DFT results

Crystal & Space group & Theory & Result & measured \\
\hline
ytterbium orthochromite (YbCrO$_{3}$) & Pnma, #62 & r2SCAN+U shifted to the HSE06 gap & refractive index at 589 nm for light polarized along a 2.33; refractive index along the b axis at 589 nm 2.23; real part of the refractive index for E ∥ c at 589 nm 2.13 & - \\
Ca1 O5 Pb1 Si1 & C2/c, #15 & r2SCAN shifted to the HSE06 gap & refractive index n at 10° from [100] (λ = 589 nm) 1.90; refractive index along the b axis at 589 nm 1.94; principal refractive index at 589 nm (axis inclined 12° to c) 1.95 & - \\
O9 Sb2 Sr3 Zn1 & P$\bar{3}$m1, #164 & r2SCAN shifted to the HSE06 gap & ordinary-ray index of refraction at a wavelength of 589 nm 1.97; real part of the refractive index for E ∥ c at 589 nm 1.99 & - \\
Ca3 Mg2 O12 V3 & I4$_{1}$/acd, #142 & r2SCAN+U shifted to the HSE06 gap & ordinary-ray index of refraction at a wavelength of 589 nm 2.04; real part of the refractive index for E ∥ c at 589 nm 2.11 & - \\
Br1 Cl2 I1 Sn1 Tl2 & I4mm, #107 & r2SCAN+rVV10 shifted to the HSE06 gap & ordinary-ray index of refraction at a wavelength of 589 nm 2.49; real part of the refractive index for E ∥ c at 589 nm 2.76 & - \\
NiB4O7 & P6522 & r2SCAN+U shifted to the HSE06 gap & ordinary-ray index of refraction at a wavelength of 589 nm 1.76; real part of the refractive index for E ∥ c at 589 nm 1.74 & - \\
F7 K1 Ni2 Tl2 & I4/mmm, #139 & r2SCAN+U shifted to the HSE06 gap & ordinary-ray index of refraction at a wavelength of 589 nm 1.80; real part of the refractive index for E ∥ c at 589 nm 1.78 & - \\
MnC6O6N2H6S2F6 & P-1 & r2SCAN+U+rVV10 shifted to the HSE06 gap & refractive index approximately perpendicular to (001) at a wavelength of 589 nm 1.49; refractive index n at 47° from [100] (λ = 589 nm) 1.52; RI at 589 nm (vibration direction 33° from b) 1.65 & - \\
Na1 Np1 O6 Pb2 & P2$_{1}$/c, #14 & r2SCAN shifted to the HSE06 gap & refractive index approximately perpendicular to (001) at a wavelength of 589 nm 2.31; refractive index along the b axis at 589 nm 2.35; refractive index n at 7° from [100] (λ = 589 nm) 2.46 & - \\
Ag1 Li2 Sb1 Se4 & I$\bar{4}$, #82 & r2SCAN+rVV10 shifted to the HSE06 gap & ordinary-ray index of refraction at a wavelength of 589 nm 3.03; real part of the refractive index for E ∥ c at 589 nm 3.32 & - \\
I2 Mg1 N2 & C2/m, #12 & r2SCAN shifted to the HSE06 gap + SOC & principal refractive index at 589 nm (axis inclined 21° to c) 1.83; refractive index along the b axis at 589 nm 1.89; refractive index n at 13° from [100] (λ = 589 nm) 1.93 & - \\
S2 Se1 Y2 & Immm, #71 & r2SCAN+rVV10 shifted to the HSE06 gap & refractive index at 589 nm for light polarized along a 2.61; refractive index along the b axis at 589 nm 2.46; real part of the refractive index for E ∥ c at 589 nm 2.52 & - \\
chalcopyrite BeSnN$_{2}$ & - & r2SCAN shifted to the HSE06 gap & ordinary-ray index of refraction at a wavelength of 589 nm 2.58; real part of the refractive index for E ∥ c at 589 nm 2.45 & - \\
BiI2Br & C2/m & r2SCAN+rVV10 shifted to the HSE06 gap & principal refractive index at 589 nm (axis inclined 47° to c) 2.59; refractive index along the b axis at 589 nm 2.66; refractive index n at 28° from [100] (λ = 589 nm) 2.84 & - \\
hafnium molybdate (HfMo$_{2}$O$_{8}$) & P$\bar{3}$m1, #164 & r2SCAN+rVV10 shifted to the HSE06 gap & ordinary-ray index of refraction at a wavelength of 589 nm 2.06; real part of the refractive index for E ∥ c at 589 nm 2.11 & - \\
Br6 Li2 Pt1 & P$\bar{3}$1m, #162 & r2SCAN+rVV10 shifted to the HSE06 gap & ordinary-ray index of refraction at a wavelength of 589 nm 2.39; real part of the refractive index for E ∥ c at 589 nm 2.27 & - \\
NaSH·H$_{2}$O & C2/m, #12 & r2SCAN+rVV10 shifted to the HSE06 gap & principal refractive index at 589 nm (axis inclined 38° to c) 1.60; refractive index along the b axis at 589 nm 1.62; refractive index n at 50° from [100] (λ = 589 nm) 1.66 & - \\
Ac2 As6 Ba3 U1 & C2/m, #12 & r2SCAN+rVV10 shifted to the HSE06 gap & refractive index n at 5° from [100] (λ = 589 nm) 3.54; refractive index approximately perpendicular to (001) at a wavelength of 589 nm 3.47; refractive index along the b axis at 589 nm 3.87 & - \\
K1 Nb1 Nd2 O6 & C2/m, #12 & r2SCAN shifted to the HSE06 gap & refractive index approximately perpendicular to (001) at a wavelength of 589 nm 1.99; refractive index n at 8° from [100] (λ = 589 nm) 2.00; refractive index along the b axis at 589 nm 2.01 & - \\
As2 Li1 O6 Ta1 & C2, #5 & r2SCAN shifted to the HSE06 gap & refractive index approximately perpendicular to (001) at a wavelength of 589 nm 1.93; refractive index along the b axis at 589 nm 1.95; refractive index n at 8° from [100] (λ = 589 nm) 2.12 & - \\
Bi2 O5 V1 & Ama2, #40 & r2SCAN+U shifted to the HSE06 gap & refractive index at 589 nm for light polarized along a 2.55; refractive index along the b axis at 589 nm 2.43; real part of the refractive index for E ∥ c at 589 nm 2.57 & - \\
Bi1 O1 Sb1 Sr4 & Cmcm, #63 & r2SCAN shifted to the HSE06 gap + SOC & refractive index at 589 nm for light polarized along a 3.20; refractive index along the b axis at 589 nm 3.39; real part of the refractive index for E ∥ c at 589 nm 3.20 & - \\
Cs1 Mg1 Pb1 Rb1 & Ama2, #40 & r2SCAN shifted to the HSE06 gap + SOC & refractive index at 589 nm for light polarized along a 2.94; refractive index along the b axis at 589 nm 2.64; real part of the refractive index for E ∥ c at 589 nm 2.18 & - \\
tungstia (WO$_{3}$) & P$\bar{4}$2$_{1}$m, #113 & r2SCAN shifted to the HSE06 gap & ordinary-ray index of refraction at a wavelength of 589 nm 2.44; real part of the refractive index for E ∥ c at 589 nm 2.21 & WO3 (P21/c): refractive index 2.5 (single crystal, 298 K, mean of principal indices, modified Chaulnes method) \\
Ba1 K4 S8 V2 & Ibam, #72 & r2SCAN+rVV10 shifted to the HSE06 gap & refractive index at 589 nm for light polarized along a 2.48; refractive index along the b axis at 589 nm 2.56; real part of the refractive index for E ∥ c at 589 nm 2.51 & - \\
Ba1 Bi1 Li1 S3 & P2$_{1}$/m, #11 & r2SCAN+rVV10 shifted to the HSE06 gap & refractive index n at 31° from [100] (λ = 589 nm) 2.80; principal refractive index at 589 nm (axis inclined 46° to c) 2.88; refractive index along the b axis at 589 nm 2.97 & - \\
ordered Mg$_{0.25}$Cd$_{0.5}$Zn$_{0.25}$O & Imma, #74 & r2SCAN shifted to the HSE06 gap & refractive index at 589 nm for light polarized along a 2.16; refractive index along the b axis at 589 nm 2.17; real part of the refractive index for E ∥ c at 589 nm 2.17 & - \\
C7 Y4 & P2$_{1}$/c, #14 & r2SCAN shifted to the HSE06 gap & principal refractive index at 589 nm (axis inclined 24° to c) 3.72; refractive index n at 32° from [100] (λ = 589 nm) 3.60; refractive index along the b axis at 589 nm 3.70 & - \\
B2 Ni4 O25 S6 & P$\bar{3}$, #147 & r2SCAN+U shifted to the HSE06 gap & ordinary-ray index of refraction at a wavelength of 589 nm 1.68; real part of the refractive index for E ∥ c at 589 nm 1.71 & - \\
Eu1 F6 Li1 Ni1 & P$\bar{3}$1c, #163 & r2SCAN+U shifted to the HSE06 gap & ordinary-ray index of refraction at a wavelength of 589 nm 1.53; real part of the refractive index for E ∥ c at 589 nm 1.55 & - \\
At2 Zn1 & P4$_{2}$/nmc, #137 & r2SCAN+rVV10 shifted to the HSE06 gap & ordinary-ray index of refraction at a wavelength of 589 nm 2.53; real part of the refractive index for E ∥ c at 589 nm 2.51 & - \\
Ca4 Co1 O6 & R$\bar{3}$c, #167 & r2SCAN+U shifted to the HSE06 gap & ordinary-ray index of refraction at a wavelength of 589 nm 2.25; real part of the refractive index for E ∥ c at 589 nm 2.27 & - \\